Computed values

At the r2SCAN level, Y2C3N6 (space group No. 167) shows a unit cell volume (hexagonal axes, 66 atoms) of 1071 Å³ and a volume per atom of 16.22 Å³. At the PBEsol level, Ca2HgGa2O6 (space group No. 166) shows a unit cell volume (hexagonal axes) of 531.7 Å³ and a number of atoms in the cell of 33. At the LDA level, Ge5Si3C2 (space group R3m) shows a unit cell volume (hexagonal axes) of 500.1 Å³ and a number of formula units Z of 3. At the SevenNet-l3i5 (machine-learned potential) level, SrAu2O2 (space group No. 141) shows a unit cell volume of 358.7 Å³ and a number of atoms in the cell of 20. According to r2SCAN, CaAuZn (space group No. 44) has a unit cell volume of 257.3 Å³ and a number of formula units Z of 4. According to r2SCAN, LuAlF6 (space group No. 148) has a unit cell volume (hexagonal axes, Z = 3) of 339.1 Å³ and a volume per atom of 14.13 Å³. At the PBEsol level, Nb6NiAu (space group No. 200) shows a unit cell volume of 133.3 Å³, a number of atoms in the cell of 8 and a volume per atom of 16.66 Å³. According to PBE, CsCl-type ScAl has a unit cell volume (Z = 1) of 38.60 Å³. At the r²SCAN+rVV10 level, MgSb (space group No. 61) shows a unit cell volume of 429.4 Å³ and a number of formula units Z of 8. According to r2SCAN, Ca2NbN3 (space group No. 15) has a unit cell volume (Z = 8) of 755.6 Å³ and a volume per atom of 15.74 Å³. At the r2SCAN level, AlNbO3 (space group No. 189) shows a unit cell volume (Z = 6) of 315.0 Å³ and a volume per atom of 10.50 Å³. According to SOGGA11, ScTi3Ag4 (space group I4mm) has a unit cell volume of 297.4 Å³ and a number of formula units Z of 2. According to LAK, α-Ta2C has a unit cell volume (Z = 1) of 42.24 Å³. At the r2SCAN level, Hf2AgNi (space group No. 38) shows a unit cell volume (Z = 2) of 143.6 Å³. According to PET-OMAD-S (machine-learned potential), LiPt6Mg (space group No. 123) has a unit cell volume of 115.8 Å³ and a number of formula units Z of 1. At the HSE06+D3 level, NaScCl4 (space group No. 13) shows a unit cell volume of 287.3 Å³ and a number of atoms in the cell of 12. At the PBEsol level, ordered NaBr0.75Cl0.25 (space group No. 221) shows a unit cell volume (8 atoms) of 199.6 Å³ and a volume per atom of 24.95 Å³. According to PBE, L12 YIn3 has a unit cell volume (Z = 1) of 100.8 Å³. According to PBE, LaTiO3 (space group P3m1) has a unit cell volume of 67.50 Å³ and a number of atoms in the cell of 5. At the rev-vdW-DF2 level, HfZrS4 (space group No. 12) shows a unit cell volume of 534.8 Å³ and a number of formula units Z of 4. According to SevenNet-0 (machine-learned potential), MnPtCuNi5 (space group Pmmm) has a unit cell volume (8 atoms) of 94.58 Å³. According to PBEsol, Ba2ZrNbO6 (space group No. 123) has a unit cell volume (Z = 1) of 140.6 Å³. At the r2SCAN level, BaMoWO6 (space group No. 149) shows a unit cell volume (9 atoms) of 139.4 Å³. According to r2SCAN, LiAlF4 (space group No. 66) has a unit cell volume (24 atoms) of 285.1 Å³ and a volume per atom of 11.88 Å³. At the r²SCAN+rVV10 level, Rb2CeCl4F2 (space group No. 12) shows a unit cell volume of 472.5 Å³ and a number of atoms in the cell of 18. According to r2SCAN, KRh2Ge2 (space group No. 139) has a unit cell volume (Z = 2) of 203.7 Å³. According to r2SCAN, MgCo (space group No. 227) has a unit cell volume of 1461 Å³ and a number of formula units Z of 48. According to r2SCAN, CaLa5Al3 (space group No. 193) has a unit cell volume of 547.6 Å³ and a number of formula units Z of 2. According to RPBE, rock-salt ScN (space group Fm-3m) has a unit cell volume of 94.33 Å³ and a number of formula units Z of 4. According to rev-vdW-DF2, ordered Sr0.5Ca0.5Bi2O4 (space group No. 8) has a unit cell volume of 494.5 Å³, a number of atoms in the cell of 28 and a volume per atom of 17.66 Å³. According to TM, Sc6AlSnC2 (space group No. 225) has a unit cell volume of 727.5 Å³ and a number of atoms in the cell of 40. According to MACE-MPA-0 (machine-learned potential), ordered Sn0.5Ge0.5S (space group No. 123) has a unit cell volume of 90.89 Å³ and a number of atoms in the cell of 4.